Q: What does r²SCAN give for pyrite-type MgSe₂ in Pa-3?
A: The net magnetization is 0.00 μB/atom.

Q: What does r²SCAN give for Li₂GeS₃ in Cc?
A: The net magnetization is 0.00 μB/atom.

Q: What does r2SCAN+rVV10 give for Li7PaO6 in R3?
A: The net magnetization is 0.00 μB/atom.

Task: estimate the GGA-PBE result for CsBa₂Cl₅ in I4/mcm.
Answer: net magnetization 0.00 μB/atom

Q: What does GGA-PBE give for YRuGe in P4/nmm?
A: The net magnetization is 0.00 μB/atom.

Q: What does HSE06+D3 give for TlBi2O2Cl5 in Cc?
A: The net magnetization is 0.00 μB/atom.

Task: estimate the r2SCAN+rVV10 result for RbMgSF in P6₃mc.
Answer: net magnetization 0.00 μB/atom

Task: estimate the r²SCAN result for La₂CoGaO₆ in R-3.
Answer: net magnetization 0.00 μB/atom

Q: What does r²SCAN give for Zr₂As in P6₃/mmc?
A: The net magnetization is 0.12 μB/atom.

Q: What does r²SCAN give for Sc3O3(AsO4) in R3m?
A: The net magnetization is 0.00 μB/atom.

Q: What does r2SCAN+rVV10 give for SrSn₂As₂ in P6₃mc?
A: The net magnetization is 0.00 μB/atom.

Q: What does HSE06 give for Cs₂SiF₆ in Fm-3m?
A: The net magnetization is 0.00 μB/atom.

Q: What does r²SCAN give for BaSrNb₂O₇ in Cmc2₁?
A: The net magnetization is 0.00 μB/atom.

Task: estimate the r²SCAN result for Mo₅Si₂N₈ in P-6m2.
Answer: net magnetization 0.00 μB/atom

Task: estimate the HSE06 result for KLuTa₂O₇ in I-4m2.
Answer: net magnetization 0.00 μB/atom

Q: What does GGA-PBEsol give for InTiNbN₄ in Ima2?
A: The net magnetization is 0.00 μB/atom.

Q: What does r²SCAN give for Sr₅Pb₃ in I4/mcm?
A: The net magnetization is 0.00 μB/atom.

Q: What does r2SCAN+rVV10 give for K₃V₅O₁₄ in P31m?
A: The net magnetization is 0.00 μB/atom.

Task: estimate the r²SCAN result for LiSb(BO₃)₂ in Pc.
Answer: net magnetization 0.00 μB/atom

Task: estimate the GGA-PBE result for Ca₂(CO₃)F₂ in Ama2.
Answer: net magnetization 0.00 μB/atom

Task: estimate the r²SCAN result for LiTiCu₂ in Fm-3m.
Answer: net magnetization 0.00 μB/atom

Task: estimate the GGA-PBEsol result for TiWCuNi in F-43m.
Answer: net magnetization 0.11 μB/atom

Q: What does r2SCAN+rVV10 give for Rb₂NaAu₃Bi₂ in R3m?
A: The net magnetization is 0.00 μB/atom.

Q: What does r2SCAN+rVV10 give for LiTlZn₂S₄ in I-4?
A: The net magnetization is 0.00 μB/atom.

Task: estimate the r²SCAN result for NdMnSbO in P4/nmm (remark: 4f moments left out).
Answer: net magnetization 0.00 μB/atom

Task: estimate the GGA-PBE result for MnCo₂Ni(110) in Pmm2 (8.2 Å film).
Answer: net magnetization 1.84 μB/atom

Q: What does r²SCAN give for Cr₄OS₅ in C2?
A: The net magnetization is 0.00 μB/atom.

Task: estimate the r²SCAN result for CeNb₃O₉ in Pmmm (remark: the magnetic order is undecided).
Answer: net magnetization 0.00 μB/atom

Task: estimate the r²SCAN result for Zr₂Nb₃Al in R-3m.
Answer: net magnetization 0.17 μB/atom

Task: estimate the r²SCAN result for NiPdBe₂ in P4/mmm.
Answer: net magnetization 0.00 μB/atom

Task: estimate the r²SCAN result for VMnIr2 in P4/mmm.
Answer: net magnetization 0.00 μB/atom

Q: What does r2SCAN+rVV10 give for ThZr₂Te₆ in R-3?
A: The net magnetization is 0.00 μB/atom.